| Compound | Space group | System | Theory | Remark | Formation energy ΔEf with the Fermi level at the center of the bandgap [eV] |
|---|---|---|---|---|---|
| Sm₂CoScO₆ | P2₁/c | point defect Vac_O, site 4e at 0.33 0.03 0.24, in the growth that favours it most | r2SCAN with HSE06 band edges | further charges may be stable | 2.49 |
| SrCuSeF | P4/nmm | point defect Vac_Sr, in the growth that favours it most | r2SCAN with HSE06 band edges | further charges may be stable | -0.02 |
| Zn₂TeSe | Cm | point defect N_Se, site 2a at 0.18 0 0.05, in the growth that favours it most | r2SCAN+rVV10 with HSE06 band edges | - | 1.33 |
| wurtz-stannite Cu₂ZnSiS₄ | - | point defect Vac_Zn, in the growth that favours it most | r2SCAN with HSE06 band edges | further charges may be stable | -0.04 |
| Ba₂MgBiSb | Cmc2₁ | point defect C_Bi, in the growth that favours it most | r2SCAN+rVV10 with HSE06 band edges | - | 2.83 |
| alpha-HfW₂O₈ | - | point defect Hᵢ, in the growth that favours it most | r2SCAN with HSE06 band edges | - | 0.09 |
| CoPSe | Pbca | P vacancy, in the growth that favours it most | r2SCAN with HSE06 band edges | - | 2.13 |
| Ag2InGaTe4 | I-4 | Eu on Ag's site, site 2c at 0 0.5 0.25, in the growth that favours it most | r2SCAN+rVV10 with HSE06 band edges | further charges may be stable | 1.36 |
| ScAsS3 | Pnma | As on S's site, site 4c at 0.3 0.25 0.21, in the growth that favours it most | r2SCAN+rVV10 with HSE06 band edges | - | 1.14 |
| AgAlSiSe₄ | I4̄ | vanadium replacing Al, in the growth that favours it most | r2SCAN+rVV10 with HSE06 band edges | - | 0.73 |
| LiTbSe₂ | R3̄m | point defect Vac_Tb, in the growth that favours it most | r2SCAN with HSE06 band edges | further charges may be stable | 1.03 |
| PbTeO3 | P41 | Te on Pb's site, in the growth that favours it most | r2SCAN with HSE06 band edges | - | 0.93 |
| Sm3Au3Bi4 | I-43d | Au vacancy, in the growth that favours it most | r2SCAN+rVV10 with HSE06 band edges | - | 0.45 |
| SrMgB₂O₅ | P2₁/c | point defect Hᵢ, in the growth that favours it most | r2SCAN with HSE06 band edges | - | 1.76 |
| zinc-blende GeSi | - | point defect Siᵢ, in the growth that favours it most | r2SCAN with HSE06 band edges | - | 3.93 |
| 1T-TiS₂ | - | point defect Ta_Ti, in the growth that favours it most | r2SCAN+rVV10 with HSE06 band edges | - | -0.09 |